DFT results

When SnAlY (space group No. 187) is calculated with SCAN, the cell volume (3 atoms) is 70.88 Å³.
We ran r2SCAN meta-GGA on Ga<sub>5</sub>Rh<sub>6</sub>Nb (space group No. 71) and found that its cell volume is 336.2 Å³, its number of formula units Z is 2 and its volume per atom is 14.01 Å³.
When Pt<sub>2</sub>ZrS<sub>2</sub>Se<sub>4</sub> (space group No. 156) is calculated with vdW-DF, the cell volume is 222.3 Å³ and the number of atoms in the cell is 9.
We ran PET-OMAD-S (machine-learned potential) on Ru<sub>2</sub>Mo<sub>2</sub>CN (space group No. 44) and found that its cell volume (12 atoms) is 140.0 Å³.
We ran DFT (PBEsol) on Pb<sub>8</sub>PtCo (space group No. 21) and found that its cell volume (Z = 2) is 516.7 Å³.
We ran rVV10 on V2TiS5Te (space group P3m1) and found that its cell volume (9 atoms) is 178.4 Å³ and its volume per atom is 19.82 Å³.
When Al<sub>6</sub>ThSmLa (space group No. 160) is calculated with r2SCAN meta-GGA, the cell volume (hexagonal axes, 27 atoms) is 623.4 Å³.
We ran r2SCAN+rVV10 on CuSiAsTe (space group No. 160) and found that its cell volume (hexagonal axes) is 277.6 Å³ and its number of atoms in the cell is 12.
When Pt<sub>3</sub>Ba<sub>8</sub>As (space group No. 164) is calculated with r2SCAN meta-GGA, the cell volume (12 atoms) is 577.4 Å³.
We ran r2SCAN meta-GGA on NiCsO<sub>2</sub> (space group No. 15) and found that its cell volume (Z = 4) is 350.4 Å³ and its volume per atom is 21.90 Å³.
We ran optB86b-vdW on Sc<sub>2</sub>Te<sub>3</sub> (space group No. 12) and found that its cell volume is 1170 Å³ and its number of formula units Z is 8.
When AlGa<sub>3</sub>P<sub>3</sub>N (space group No. 25) is calculated with BEEF-vdW, the cell volume (8 atoms) is 144.7 Å³ and the volume per atom is 18.09 Å³.